DFT results

TlCaF3 (#129); HSE06; formation energy from the elements -3.13 eV atom⁻¹